Simulation summary

With LDA, we obtain for the neutral zirconium self-interstitial (Zr_i) in ZrSnS3Se [Pmn21, No. 31] (24-atom cell, from the pure elements) (remark: doubtful: it includes the strain energy of another functional's geometry) an E_form of -4.41 eV.
Calculations on a neutral thallium vacancy (V_Tl) (next to 5 K, 1 Na and 6 Tl) in K8Na3Tl13 [R-3m, No. 166] (24-atom cell, from the pure elements) with LDA (remark: doubtful: it includes the strain energy of another functional's geometry) yield an E_form of 1.02 eV.
Calculations on neutral antisite copper on the iron sublattice (Cu_Fe) in CuMnFe4O8 [F-43m, No. 216] (28-atom cell, from the pure elements) with PBEsol (remark: doubtful) yield an E_form of 1.56 eV.
Calculations on a neutral palladium vacancy (V_Pd) in Ca2RhPdN [P4/mmm, No. 123] (40-atom cell, from the pure elements) with PBEsol yield an E_form of 0.45 eV.
Calculations on a neutral Pd vacancy in Ca2Pd2Ga [C2/c] (Pd-rich) with r2SCAN yield an E_form of 2.01 eV.
Calculations on a neutral Sc vacancy in ScVCr2O6 [R3] (40-atom cell, from the pure elements) with r2SCAN (remark: doubtful) yield an E_form of 6.70 eV.
With r2SCAN, we obtain for neutral antisite palladium on the iron sublattice (Pd_Fe) (site 4 of 4) in Fe15Pd [Pm-3m, No. 221] (32-atom cell, Fe-rich) an E_form of 0.20 eV.
With r2SCAN, we obtain for a neutral Hg vacancy in HgSnS3 [P21/m] (Hg-rich) an E_form of 2.00 eV.
With r2SCAN, we obtain for a neutral titanium vacancy (V_Ti) in Ti3InN [Pm-3m, No. 221] (Ti-rich) an E_form of 1.43 eV.
Calculations on neutral interstitial carbon (C_i) in NiHfP2 [P4/nmm, No. 129] (32-atom cell, from the pure elements) with LDA (remark: doubtful: it includes the strain energy of another functional's geometry) yield an E_form of 3.19 eV.
With r2SCAN, we obtain for a neutral calcium vacancy (V_Ca) in CaY3Ag4 [P4/mmm, No. 123] (Ca-rich) an E_form of 2.13 eV.
With r2SCAN+rVV10, we obtain for a neutral sulfur vacancy (V_S) in K3Sr16Sm5As2S22 [Cm, No. 8] (S-rich) an E_form of 5.33 eV.
With HSE06, we obtain for a neutral silver vacancy (V_Ag) in Sc4Ag2ZnAl [R-3m, No. 166] (32-atom cell, from the pure elements) (remark: doubtful: it includes the strain energy of another functional's geometry) an E_form of 1.45 eV.
Calculations on neutral antisite zinc on the vanadium sublattice (Zn_V) in VRu2Zn [Fm-3m, No. 225] (32-atom cell, from the pure elements) with r2SCAN yield an E_form of 1.48 eV.
With r2SCAN, we obtain for a neutral C vacancy in Hf2TiNb4C5 [P-1] (C-rich) an E_form of 2.23 eV.
With r2SCAN, we obtain for a neutral scandium vacancy (V_Sc) in Y4ScRu5 [P4/mmm, No. 123] (Sc-rich) (remark: ends as Ru on Sc's site beside a vacancy of Ru) an E_form of 2.55 eV.
Calculations on a neutral Nb vacancy (next to 4 Nb and 4 W) in Nb2WMo [F-43m] (32-atom cell, from the pure elements) with PET-OMAD-S (machine-learned potential) yield an E_form of 3.08 eV.
With PET-OMAD-S (machine-learned potential), we obtain for a neutral antimony vacancy (V_Sb) in TaPd9Sb2 [P4/mmm, No. 123] (24-atom cell, from the pure elements) an E_form of 1.64 eV.
With LDA, we obtain for a neutral silicon vacancy (V_Si) (site 4 of 5) in Ge3Si5C6 [Cm, No. 8] (42-atom cell, from the pure elements) (remark: doubtful: it includes the strain energy of another functional's geometry) an E_form of 1.06 eV.
With HSE06, we obtain for neutral antisite aluminum on the indium sublattice (Al_In) (site 1 of 3) in Sc4In3AlN8 [Pm, No. 6] (32-atom cell, from the pure elements) (remark: doubtful: it includes the strain energy of another functional's geometry) an E_form of -2.45 eV.
Calculations on a neutral tantalum vacancy (V_Ta) in Ba2Ta15O32 [R-3, No. 148] (site 18f at 0.02 0.21 0.53, Ta-rich) with r2SCAN yield an E_form of 2.34 eV.
Calculations on a neutral P vacancy (site 2 of 3) in In8P3Sb5 [R3m] (48-atom cell, from the pure elements) with PET-OMAD-S (machine-learned potential) yield an E_form of 1.81 eV.
With r2SCAN+rVV10, we obtain for a neutral scandium vacancy (V_Sc) (site 2 of 3) in ScAlN2 [P2/m, No. 10] (32-atom cell, from the pure elements) an E_form of 9.84 eV.
With mBEEF, we obtain for a neutral oxygen vacancy (V_O) (next to 1 O) in Ag6TeO8 [R-3, No. 148] (30-atom cell, from the pure elements) (remark: doubtful: it includes the strain energy of another functional's geometry) an E_form of -0.02 eV.